Simulation summary

| Formula | Symmetry | Theory | Result |
|---|---|---|---|
| FeAl2O4 | Fd-3m | r²SCAN | volume of the unit cell (56 atoms) 538.2 Å³ |
| orthorhombic Mo2C | - | GGA-PBEsol | unit cell volume 146.1 Å³; number of formula units Z 4 |
| MgFeP | Pnma | r²SCAN | unit cell volume 171.5 Å³; number of formula units Z 4 |
| PtAl4Si | P4/mmm | SCAN+rVV10 | unit cell volume 102.8 Å³; number of atoms in the cell 6 |
| B2 CoGa | Pm-3m | GGA-PBEsol | unit cell volume 22.90 Å³; number of atoms in the cell 2 |
| AgMn6(P3O10)(P2O7)2 | P2_1/m | r2SCAN+U | cell volume (76 atoms) 899.8 Å³ |
| Zr2Hf3N5 | R-3m | GGA-PBE | unit cell volume (hexagonal axes) 355.6 Å³; number of formula units Z 3 |
| GeTeSe4 | Cmcm | r2SCAN+rVV10 | unit cell volume 644.2 Å³; number of formula units Z 4 |
| MgZnSi2O6 | R3 | GGA-PBEsol | unit cell volume (hexagonal axes) 267.7 Å³; number of formula units Z 3 |
| SrPbTi2O6 | P4/mmm | GGA-PBE | conventional cell volume (10 atoms) 123.5 Å³ |
| MnSbS2Br | C2/m | r2SCAN+rVV10 | cell volume (20 atoms) 456.4 Å³ |
| SnGe | P63mc | GFN1-xTB (tight binding) | unit cell volume (4 atoms) 113.2 Å³; volume per atom 28.29 Å³ |